DFT results

With r2SCAN+rVV10, we obtain for YZr2Te3 (space group P-62m, no. 189) (remark: the magnetic order is undecided) a magnetic moment per atom of 0.0 μ_B/atom.

With r2SCAN+rVV10, we obtain for LiIrGe4 (space group I4/mcm, no. 140) a magnetic moment per atom of 0.0 μ_B/atom.

Calculations on SrV4O9 (space group P4/n) with HSE06 yield a magnetic moment per atom of 0.0 μ_B/atom.

With r2SCAN, we obtain for IrAg8 (space group I4/mmm) a magnetic moment per atom of 0.0 μ_B/atom.

With r2SCAN+U, we obtain for Ni3TiO5 (space group P2_1/m, no. 11) a magnetic moment per atom of 0.0 μ_B/atom.

With r2SCAN, we obtain for PrGaC (space group Cmcm, no. 63) (remark: 4f moments left out) a magnetic moment per atom of 0.0 μ_B/atom.

Calculations on defect chalcopyrite ZnGa2S4 with r2SCANh yield a magnetic moment per atom of 0.0 μ_B/atom.

Calculations on Ca2Ni9O13 (space group C2/m, no. 12) with r2SCAN+U yield a magnetic moment per atom of 0.4 μ_B/atom.

With PBEsol, we obtain for Re2SSeTe2 (space group P3m1, no. 156) (remark: doubtful) a magnetic moment per atom of 0.0 μ_B/atom.

Calculations on Ba12PdAu5 (space group C2/m, no. 12) with r2SCAN+rVV10 yield a magnetic moment per atom of 0.1 μ_B/atom.

With r2SCAN, we obtain for MnAu2Ga (space group Fm-3m, no. 225) (uniaxial strain ε = +2.4% along [110]) a magnetic moment per atom of 1.0 μ_B/atom.

With r2SCAN, we obtain for Hf3ZrNb2Al2 (space group Pmmm, no. 47) a magnetic moment per atom of 0.0 μ_B/atom.

With r2SCAN+rVV10, we obtain for CsCeTeCl2 (space group Cmcm, no. 63) a magnetic moment per atom of 0.0 μ_B/atom.

Calculations on FeBr4 (space group I-42m) with LDA yield a magnetic moment per atom of 0.8 μ_B/atom.

With r2SCAN, we obtain for GaSbO4·H2O (space group P-1, no. 2) a magnetic moment per atom of 0.0 μ_B/atom.

Calculations on K2LiNiBr6 (space group R-3m) with r2SCAN+U+rVV10 yield a magnetic moment per atom of 0.0 μ_B/atom.

Calculations on SrWO4 (space group P21/c) with r2SCAN yield a magnetic moment per atom of 0.0 μ_B/atom.

With r2SCAN, we obtain for FeIr (space group C2/m, no. 12) a magnetic moment per atom of 0.0 μ_B/atom.

With r2SCAN+U, we obtain for Ba2FeRhO6 (space group Fm-3m, no. 225) a magnetic moment per atom of 0.7 μ_B/atom.

With r2SCANh, we obtain for MnIrO4 (space group I4_1md, no. 109) (remark: the magnetic order is undecided) a magnetic moment per atom of 0.0 μ_B/atom.

Calculations on Hf3Ti7Ga3Sb3 (space group P-62m, no. 189) with r2SCAN yield a magnetic moment per atom of 0.0 μ_B/atom.

Calculations on EuGa2 (space group Imma, no. 74) with r2SCAN yield a magnetic moment per atom of 2.4 μ_B/atom.

Calculations on Ti3Co2Ni (space group P4/mmm, no. 123) with r2SCAN yield a magnetic moment per atom of 0.0 μ_B/atom.

With r2SCAN, we obtain for Ce4AmN5 (space group I4/mmm) a magnetic moment per atom of 0.9 μ_B/atom.

Calculations on Y3MnAl3SiGe (space group P-6, no. 174) (magnetic moments reversed on every other (10-11) plane) with HSE06 yield a magnetic moment per atom of 0.0 μ_B/atom.

Calculations on Ti6InBi (space group Pm-3) with r2SCAN yield a magnetic moment per atom of 0.9 μ_B/atom.

With rMS-RPBEl, we obtain for TaMnIr2 (space group I-4m2, no. 119) (remark: not the ground state) a magnetic moment per atom of 0.7 μ_B/atom.

With r2SCAN, we obtain for La12MgIn3 (space group P4/mmm, no. 123) a magnetic moment per atom of 0.0 μ_B/atom.

With r2SCAN0, we obtain for CaWO4 (space group I4_1/amd, no. 141) a magnetic moment per atom of 0.0 μ_B/atom.

With r2SCAN+rVV10, we obtain for Ba3ZrO5 (space group I4/mcm, no. 140) a magnetic moment per atom of 0.0 μ_B/atom.

Calculations on ZrNF (space group P21/c) with r2SCAN yield a magnetic moment per atom of 0.0 μ_B/atom.

Calculations on Ti6CN5 (space group P-6m2, no. 187) with PBEsol (remark: doubtful) yield a magnetic moment per atom of 0.1 μ_B/atom.